DFT results

With r²SCAN, we obtain for Pt2Ag2B [P4/mbm, no. 127] a real part of the dielectric function at 633 nm of 10 and an imaginary relative permittivity (2nk) at 633 nm of 12. With r²SCAN, we obtain for Pr2AuP2O [C2/m, no. 12] a real part of the dielectric function at 633 nm of 11 and an imaginary relative permittivity (2nk) at 633 nm of 7.6. With r²SCAN, we obtain for L12 FeNi3 [Pm-3m] a real part of the dielectric function at 633 nm of -15 and an imaginary relative permittivity (2nk) at 633 nm of 35. Calculations on Mg3Au2Ga4 [C2/m, no. 12] with r²SCAN yield a real part of the dielectric function at 633 nm of -10 and an imaginary relative permittivity (2nk) at 633 nm of 29. Calculations on YPd2Au8 [C2/m] with r²SCAN yield a real part of the dielectric function at 633 nm of -6.4 and an imaginary relative permittivity (2nk) at 633 nm of 18. Calculations on Sc3Ru2Ge [P4/mmm, no. 123] with r²SCAN yield a real part of the dielectric function at 633 nm of -3.5 and an imaginary relative permittivity (2nk) at 633 nm of 19. Calculations on Pd2In2Al [P-3m1] with r²SCAN yield a real part of the dielectric function at 633 nm of 0.62 and an imaginary relative permittivity (2nk) at 633 nm of 18. Calculations on La6Zn2Al [Immm] with r²SCAN yield a real part of the dielectric function at 633 nm of -12 and an imaginary relative permittivity (2nk) at 633 nm of 22. With r²SCAN, we obtain for CaAu10Sn [Pmmm, no. 47] a real part of the dielectric function at 633 nm of -8.9 and an imaginary relative permittivity (2nk) at 633 nm of 12. With r²SCAN, we obtain for La3Cu4Zn4 [Immm] a real part of the dielectric function at 633 nm of -10 and an imaginary relative permittivity (2nk) at 633 nm of 10. Calculations on Pd5Te7 [C2/m, no. 12] with r²SCAN yield a real part of the dielectric function at 633 nm of -14 and an imaginary relative permittivity (2nk) at 633 nm of 19. Calculations on KPdSb2 [R3m, no. 160] with r2SCAN+rVV10 yield a real part of the dielectric function at 633 nm of 2.9 and an imaginary relative permittivity (2nk) at 633 nm of 15.